First-principles data

We ran r2SCAN+U on Lu4V3ReO14 [R-3m] and found that its ΔHf is -3.06 eV/atom.
We ran LDA on Ta2WN3 [P-6m2] (remark: doubtful: it includes the strain energy of another functional's geometry) and found that its ΔHf is -1.19 eV/atom.
We ran r²SCAN on LiMgCdIn [R-3m] and found that its ΔHf is -0.15 eV/atom.
When CsAcRu2O7 [P4/mmm] is calculated with r²SCAN, the ΔHf is -1.86 eV/atom.